First-principles data

Co3Mn [P63/mmc] / MEAM (force field) / conventional cell volume 89.28 Å³ / number of formula units Z 2 / volume per atom 11.16 Å³
Al4GaInTe6 [Cm] / rVV10 / unit cell volume (Z = 2) 787.5 Å³
BrNZr [R-3m] / DFT (LDA) / unit-cell volume (hexagonal axes, 18 atoms) 322.3 Å³ / volume per atom 17.91 Å³
Ge2SeTe [R3m] / rVV10 / volume of the unit cell (hexagonal axes) 340.2 Å³ / number of formula units Z 3 / volume per atom 28.35 Å³